First-principles data

Sr2PtGa3Al4 (P-4m2)
functional: r2SCAN
Poisson ratio: 0.31
density: 5.53 g/cm³
hydrostatic bulk modulus: 68.3 GPa

monoclinic CaLaO2(O2) (Cm, No. 8)
functional: r²SCAN+rVV10
remark: the magnetic order is undecided
largest atomic moment: 0.33 μB
magnetisation: 0.13 T
lead of parallel spins over the best other order: 0.0 meV per magnetic atom

monazite-type LaAsO4 (P21/c, No. 14)
functional: r2SCAN
elastic constant (C44): 43.5 GPa
elastic constant (C55): 38.6 GPa
elastic constant (C66): 38.6 GPa
elastic constant (C15): 1.7 GPa
elastic constant (C25): -11.6 GPa
elastic constant (C35): -9.5 GPa

hexagonal Hf3Ti7Ga3Sb3 (P-62m, No. 189)
functional: r2SCAN
unscreened plasma energy of free electrons: 2.15 eV
least unscreened plasma energy over polarisations: 1.86 eV
lowest plasmon: 17.64 eV
sunlight absorbed by an opaque piece: 46 %
daylight through a 10 nm film: 25 %
width of hyperbolic range: 0.00 eV

triclinic Sn(IO3)4 (P-1, No. 2), interstitial lithium atom (Li_i)
functional: r²SCAN+rVV10 with HSE06 band edges
remark: further charges may be stable
zero phonon line (hole capture at charge 0): 3.04 eV
relaxation energy (hole capture at charge 0): 1.44 eV
mean phonon energy (hole capture at charge 0): 52 meV
lower bound on the Huang Rhys factor (hole capture at charge 0): 27.6
classical barrier to nonradiative capture (hole capture at charge 0): 0.44 eV
emission peak if radiative (hole capture at charge 0): 1.60 eV

orthorhombic WB2 (Pmmn, No. 59)
functional: r2SCAN
plasma frequency: 4.50 eV
rms Fermi velocity: 7.38 ×10⁵ m/s
resistivity times mean free path: 18.9 ×10⁻¹⁶ Ω m²
lowest plasma frequency: 4.04 eV
highest plasma frequency: 4.99 eV
resistivity times mean free path along best axis: 15.1 ×10⁻¹⁶ Ω m²

rhombohedral NiF3 (R-3, No. 148)
functional: r²SCAN+U
gap slope with pressure: 19.8 meV/GPa
computed gap slope with log volume: -1.06 eV
computed least direct gap slope with log volume: 0.17 eV
log moment slope with log volume: 0.21
hydrostatic bulk modulus: 53.5 GPa

orthorhombic LaCo3Si2 (Imma, No. 74)
functional: r2SCAN
interband ε2 (3 eV): 12
interband ε2 (5 eV): 11

orthorhombic Sm3Ru (Pnma, No. 62), (001)-oriented surface, terminated by Ru over Sm
functional: r2SCAN
outer atoms move out from slab middle (Ru): -0.59 Å

tetragonal Sc3FePd2 (P4/mmm, No. 123)
functional: r²SCAN + spin-orbit coupling
spin magnetisation: 0.14 T

monoclinic PtGeS3 (C2/m, No. 12), mobile electrons
functional: r²SCAN + spin-orbit coupling
Seebeck coefficient at 300 K (doping 1e+18 per cm³): -371 μV/K
Seebeck coefficient at 300 K (doping 1e+19 per cm³): -184 μV/K
Seebeck coefficient at 300 K (doping 1e+20 per cm³): -55 μV/K
Seebeck coefficient at 300 K (doping 1e+21 per cm³): -53 μV/K

Li3TaO4 (C2/m)
functional: r2SCAN
lowest optical phonon at the zone centre (negative if imaginary): 100.2 cm⁻¹
mean electronic relative permittivity: 3.715
long-wavelength refractive index (mean over directions): 1.927

tetragonal KNdTe4 (P4/nbm, No. 125)
functional: r²SCAN+rVV10
rms displacement along one axis at 0 K (K): 0.067 Å
rms displacement along one axis at 0 K (Nd): 0.038 Å
rms displacement along one axis at 0 K (Te): 0.042 Å

VWCr (I4mm)
functional: r2SCAN
states at the Fermi level: 0.41 per eV per atom

orthorhombic LiAg2CuCl4 (Pmn21, No. 31)
functional: r²SCAN shifted to the HSE06 gap
onset of direct absorption at 1 per μm: 2.85 eV
computed onset above band gap: 0.06 eV
onset of direct absorption at 10 per μm: 5.00 eV
direct absorption at 589 nm: 0.00 per μm
efficiency of an ideal solar cell 0.5 μm thick by direct absorption: 6.1 %

orthorhombic CaIrInGa (Cmc21, No. 36)
functional: r2SCAN
interband ε2 (0.5 eV): 37
interband ε2 (0.75 eV): 26
interband ε2 (1 eV): 27
interband ε2 (1.25 eV): 23
interband ε2 (1.5 eV): 23
interband ε2 (2 eV): 11

tetragonal Na2HgSiSe4 (I-4, No. 82)
functional: r²SCANh
volume: 28.0 Å³ per atom

rhombohedral GeSb2Te4 (R3m, No. 160), holes in the valence band
functional: r²SCAN + spin-orbit coupling
remark: The undoped crystal's own electrons and holes change the coefficient by 10 μV/K or more up to 10¹⁹ per cm³ at 300 K, up to 10²⁰ at 600 K and up to 10²⁰ at 900 K, and the second set's often at heavier doping and lower temperature too. Those values hang on the overlap, and on giving electrons and holes the same relaxation time. r2SCAN can close a real gap. HSE06 gives these bands no gap
highest power factor over relaxation time (300 K): 7.1 ×10¹⁰ W/(m K² s)
highest power factor over relaxation time (600 K): 18 ×10¹⁰ W/(m K² s)
highest power factor over relaxation time (900 K): 27 ×10¹⁰ W/(m K² s)

tetragonal LaSc2In3 (P4/mmm, No. 123)
functional: r2SCAN
resistivity times mean free path along worst axis: 51.9 ×10⁻¹⁶ Ω m²

MgxCa1−xS (x = 0.246) (Fm-3m, No. 225), random substitutional alloy
functional: HSE06
computed band gap with spin-orbit coupling: 3.54 eV
computed gap bowing: -0.36 eV

monoclinic Mn3PaO8 (C2/m, No. 12)
functional: r²SCAN+U
nearest neighbours (Mn–O): 1.82 Å
nearest neighbours (Pa–O): 1.99 Å

tetragonal MgLaPd2Al (P4/nmm, No. 129), (100)-oriented surface, 10.7 Å film
functional: HSE06
computed band gap: 0.00 eV

Sr3CaO4 (Cmmm), O 1s core level
functional: HSE06
binding energy from the valence band top: 525.81 eV

tetragonal Ca2AgIn (P4/mmm, No. 123)
functional: PET-OMat-S (machine-learned potential)
bulk modulus: 35 GPa